Calculated properties

PtNiGeSi (P2_1/m, #11) was studied in PET-OMat-S (machine-learned potential), where its cell volume V (8 atoms) equals 116.3 Å³ and its volume per atom equals 14.54 Å³. cubic Laves phase ScIr2 was studied in r2SCAN meta-GGA, where its unit cell volume equals 398.4 Å³ and its number of atoms in the cell equals 24. Within r2SCAN meta-GGA, MgMn4S8 (R-3m, #166) is found to have a unit-cell volume (hexagonal axes) of 750.0 Å³ and a number of formula units Z of 3. Within r2SCAN meta-GGA, SrMn2AsP (I4mm, #107) is found to have a unit cell volume (Z = 2) of 207.8 Å³. Within PET-OMat-S (machine-learned potential), Ca3Pb (Pm-3m) is found to have a cell volume V (Z = 1) of 132.1 Å³. Within r2SCAN meta-GGA, MnFe2Zn4 (R-3m) is found to have a unit-cell volume (hexagonal axes) of 278.0 Å³ and a number of formula units Z of 3. Within r2SCAN meta-GGA, MnCo2Al4 (R-3m, #166) is found to have a cell volume (hexagonal axes) of 277.8 Å³ and a number of atoms in the cell of 21. Co6Zn3SiGe2 (Cmmm, #65) was studied in MACE-MPA-0 (machine-learned potential), where its unit cell volume equals 279.5 Å³ and its number of atoms in the cell equals 24.